Q: What does r2SCAN meta-GGA give for Ba2Pt4In3Sb (P-4m2)?
A: The ρ × λ (worst axis) is 70.4 ×10⁻¹⁶ Ω m².